Simulation summary

Compound  Symmetry  System  Functional  Result  measured
rock salt barium monotelluride  Fm-3m, no. 225  -  RPBE  E_f -1.82 eV atom⁻¹  formation enthalpy = -269.6 kJ/mol
Cs2Cu2ZrTe4  C222, no. 21  biaxial ε∥ = -1.5%, (001) plane  r2SCAN meta-GGA  calculated band-gap energy 1.49 eV  -
CuAuGa2Se4  I-42m, no. 121  -  r2SCAN meta-GGA  abs(CQ) for Ga 7.02 MHz; position of the highest-frequency peak in the gallium NQR spectrum 3.51 MHz; Vzz(Se) -18.1 ×10²¹ V/m²; electric field gradient asymmetry η at the selenium nucleus 0.72  -
Ca6AsN2Br3  C2/m, no. 12  -  r2SCAN meta-GGA  hole band mass in a direction inclined at 12° to [100] 6.2 m₀; b-axis hole effective mass 7.6 m₀; hole effective mass at 12° from the normal to the ab plane 19 m₀  -
Rb3PuF6  C2  -  r2SCAN meta-GGA  E_f -3.40 eV atom⁻¹  -
La4IrRh3Au2  Cm, no. 8  under uniaxial strain of +0.75% in the [100] direction  HSE06 hybrid DFT  DOS within ~0.2 eV of EF 0.434 states/eV per atom; E_strain 0.300 meV/atom; uniaxial normal stress (compression negative) 0.470 GPa  -
V2MoB6  P6/mmm, no. 191  -  r2SCAN meta-GGA  reflectance at 450 nm 49 %; reflectance at 550 nm 56 %; reflectance at 633 nm 70 %; reflectance at 650 nm 73 %  -
CoNiPd  I4mm, no. 107  -  r2SCAN meta-GGA  reflectance at 450 nm 60 %; reflectance at 550 nm 73 %; reflectance at 633 nm 73 %; reflectance at 650 nm 73 %  -